First-principles data

r²SCAN gives rhombohedral PmLuO3 (space group #161) a unit cell volume (hexagonal axes, 30 atoms) of 441.0 Å³.

r²SCAN predicts that Ho6Ni2Ga (space group Immm) has a volume of the conventional unit cell (Z = 4) of 858.2 Å³.

GGA-PBEsol gives tetragonal ordered BaHf0.5Zr0.5O3 (space group #123) a conventional cell volume of 145.4 Å³, a number of atoms in the cell of 10 and a volume per atom of 14.54 Å³.

r²SCAN predicts that trigonal PtBi2 (space group #164) has a cell volume V (Z = 1) of 82.62 Å³.

r²SCAN predicts that monoclinic BaY2SnSe6 (space group #12) has a unit cell volume (Z = 4) of 1074 Å³.

SevenNet-l3i5 (machine-learned potential) predicts that L10 PdNi has a volume of the unit cell of 26.74 Å³ and a number of formula units Z of 1.

r²SCAN gives tetragonal PtNi2Si (space group #119) a conventional cell volume (Z = 2) of 95.20 Å³.

PET-MAD-S 1.6 (machine-learned potential) predicts that cubic Pd3Cd (space group #221) has a unit-cell volume of 63.30 Å³ and a number of atoms in the cell of 4.

GGA-PBEsol gives VRu (space group Cmmm) a unit cell volume of 105.2 Å³ and a number of formula units Z of 4.

r²SCAN+rVV10 gives BaSn2S2 (space group P-3m1) a conventional cell volume of 171.8 Å³ and a number of atoms in the cell of 5.

r²SCAN predicts that K2CrO3(SO4) (space group P21/c) has a volume of the unit cell (44 atoms) of 697.4 Å³.

MACE-MPA-0 (machine-learned potential) gives trigonal Ta2NbN3 (space group #143) a unit cell volume of 135.2 Å³ and a number of formula units Z of 2.

r²SCAN+rVV10 predicts that NaCa2Ir2O7 (space group Cmc21) has a volume of the unit cell of 566.4 Å³ and a number of formula units Z of 4.

PET-MAD-S 1.6 (machine-learned potential) gives Cu3AgPb2Te6 (space group P1) a cell volume (12 atoms) of 373.6 Å³.

r²SCAN predicts that monoclinic CdZn3N2Cl2 (space group #7) has a unit cell volume of 296.2 Å³ and a number of formula units Z of 2.

r²SCAN+U gives rhombohedral MnFe2IrO6 (space group #155) a volume of the unit cell (hexagonal axes) of 631.8 Å³ and a number of atoms in the cell of 60.